Computed values

## ScYN2 in P2/m, No. 10
PET-OMAD-S (machine-learned potential) results
unit cell volume (12 atoms): 152.9 Å³
volume per atom: 12.74 Å³

## Pd2In in C2/m, No. 12
HSE06 results
unit cell volume (Z = 4): 198.5 Å³

## Zn6Se2TeS3 in P1, No. 1
PBEsol results
unit cell volume (12 atoms): 258.6 Å³

## CuSn in P2_1/m, No. 11
HSE06 results
unit cell volume (Z = 2): 74.30 Å³

## InScO3 in R32, No. 155
MACE-MPA-0 (machine-learned potential) results
unit cell volume (hexagonal axes): 379.4 Å³
number of formula units Z: 6

## AgSnTlS3 in Cmcm, No. 63
PET-OMAD-S (machine-learned potential) results
unit cell volume: 544.9 Å³
number of formula units Z: 4

## Li6YScO6 in R3, No. 146
r2SCAN results
unit cell volume (hexagonal axes, 42 atoms): 430.5 Å³

## Hf4NiIr in I422, No. 97
r2SCAN results
unit cell volume: 224.2 Å³
number of formula units Z: 2